First-principles data

compound	space group	system	method	result
WCoIr	Imm2	-	optB88-vdW	density of electronic states g(E) within roughly 0.2 eV on either side of the Fermi level 1.101 states/eV per atom; average Fermi velocity 3.114 10⁵ m/s; spin polarization near E$_{F}$ -28.36 %; largest atomic spin magnetic moment 0.805 μB
Y$_{6}$NiGe$_{2}$	P-62m, No. 189	(10-10) plane strained biaxially by -1%	PBEsol	density of electronic states g(E) within roughly 0.2 eV on either side of the Fermi level 1.347 states/eV per atom; strain energy E$_{s}$ 1.264 meV atom⁻¹; half-trace of the in-plane stress tensor (compression negative) -0.888 GPa
ZrTaW$_{2}$Si$_{2}$	Fmm2, No. 42	-	r2SCAN	density of electronic states g(E) within roughly 0.2 eV on either side of the Fermi level 0.709 states/eV per atom; Drude ħω_p (rms average over x, y and z) 4.178 eV; (ρλ)_avg over directions 11.69 10⁻¹⁶ Ω m²
HfFe$_{4}$Co	F-43m, No. 216	-	LAK	density of electronic states g(E) within roughly 0.2 eV on either side of the Fermi level 0.754 states/eV per atom; spin polarization near E$_{F}$ -52.14 %; largest atomic spin magnetic moment 2.635 μB
AgCu$_{2}$Bi$_{4}$	R-3m, No. 166	under an applied pressure of 6 GPa	rMS-RPBEl	density of electronic states g(E) within roughly 0.2 eV on either side of the Fermi level 0.421 states/eV per atom
cherepanovite (rhodium monoarsenide)	-	-	MGGAC	density of electronic states g(E) within roughly 0.2 eV on either side of the Fermi level 0.409 states/eV per atom
Nb$_{4}$B$_{2}$SnSb	P-6m2, No. 187	-	TM	density of electronic states g(E) within roughly 0.2 eV on either side of the Fermi level 0.327 states/eV per atom
SrIr$_{2}$As$_{2}$	I4/mmm, No. 139	-	PBEsol	density of electronic states g(E) within roughly 0.2 eV on either side of the Fermi level 0.417 states/eV per atom; Hill shear modulus 26.26 GPa; Young's modulus (Voigt–Reuss–Hill average) 72.52 GPa; second-order elastic constant C$_{11}$ 206.6 GPa; second-order elastic constant C$_{12}$ 97.98 GPa; second-order elastic constant C$_{13}$ 64.21 GPa